Simulation summary

| crystal | symmetry | method | result |
|---|---|---|---|
| CaY2F8 | P4/mmm | r2SCAN meta-GGA | cell volume V (11 atoms) 158.1 Å³; volume per atom 14.37 Å³ |
| ordered PbGe0.75Sn0.25 | P3m1 | vdW-DF2 | unit cell volume 312.7 Å³; number of atoms in the cell 8; volume per atom 39.09 Å³ |
| CrGe3 | Pmma | r2SCAN meta-GGA | volume of the conventional unit cell (Z = 8) 665.6 Å³; volume per atom 20.80 Å³ |
| Cs2ClBr | P4/mmm | GGA-PBE | cell volume V 159.0 Å³; number of formula units Z 1 |
| NpPu2F8 | C2/m | r2SCAN+U | unit cell volume 305.4 Å³; number of atoms in the cell 22 |
| RuPdAs | P4/nmm | HISS | conventional cell volume 92.94 Å³; number of formula units Z 2 |
| KLaHf2O6 | Amm2 | GGA-PBE | unit-cell volume (Z = 2) 282.0 Å³; volume per atom 14.10 Å³ |
| Cs2Sn2Cl5I | Amm2 | HSE06 hybrid DFT | volume of the unit cell 770.4 Å³; number of atoms in the cell 20 |
| UPt3 | R-3m | r2SCAN meta-GGA | cell volume (hexagonal axes, Z = 9) 643.0 Å³ |
| CuAuNiSn2 | P3m1 | r2SCAN meta-GGA | volume of the conventional unit cell (5 atoms) 87.94 Å³ |
| Sc3Au2Zn | P4/mmm | GGA-PBEsol | unit cell volume 111.4 Å³; number of atoms in the cell 6 |
| NbCuNi6 | Cmmm | PET-OMat-S (machine-learned potential) | volume of the unit cell 187.7 Å³; number of atoms in the cell 16 |
| ScGaO3 | R-3 | r2SCAN meta-GGA | unit-cell volume (hexagonal axes) 323.8 Å³; number of formula units Z 6 |
| Zr4Pt2NiPd | Pm | HSE06 hybrid DFT | cell volume V (Z = 1) 147.0 Å³ |
| Tl2WBr6 | Fm-3m | GGA-PBEsol | unit cell volume (36 atoms) 1039 Å³ |
| gamma-Si3N4 | - | r2SCAN meta-GGA | cell volume (Z = 8) 462.1 Å³; volume per atom 8.252 Å³ |